{"formula": "Nd(NH2SO3)3·2H2O", "sg": "#2", "xc": "r²SCAN+D4", "unit cell volume (56 atoms) [Å³]": 567.3}